{"compound": "NbAlBaO5", "space_group": "C2/c, monoclinic", "method": "r2SCAN", "remark": "elastically unstable", "second-order elastic constant C11 [GPa]": 208, "second-order elastic constant C12 [GPa]": 70.8, "second-order elastic constant C13 [GPa]": 87.5, "second-order elastic constant C22 [GPa]": 280, "second-order elastic constant C23 [GPa]": 90.4, "second-order elastic constant C33 [GPa]": 239}
{"compound": "CuTlAsO4", "space_group": "C2/c, monoclinic", "method": "r2SCAN", "second-order elastic constant C46 [GPa]": 1.5}
{"compound": "Ca6N3Br2Cl", "space_group": "P-3m1, trigonal", "method": "r2SCAN", "second-order elastic constant C11 [GPa]": 132, "second-order elastic constant C12 [GPa]": 37.6, "second-order elastic constant C13 [GPa]": 28.2, "second-order elastic constant C33 [GPa]": 112, "second-order elastic constant C44 [GPa]": 34.6, "second-order elastic constant C14 [GPa]": -4.5}
{"compound": "Cr2As", "space_group": "P-62m, hexagonal", "method": "r2SCAN", "second-order elastic constant C11 [GPa]": 189, "second-order elastic constant C12 [GPa]": 65.4, "second-order elastic constant C13 [GPa]": 43.0, "second-order elastic constant C33 [GPa]": 148, "second-order elastic constant C44 [GPa]": 41.0}